Simulation summary

r2SCAN+U+rVV10 run on K3NaCr2Br9 (P-3m1, trigonal) finished: mean atomic volume = 29 Å³/atom
r2SCAN+rVV10 run on K3ZnIn3Br8 (R-3m, rhombohedral) finished: mean atomic volume = 36 Å³/atom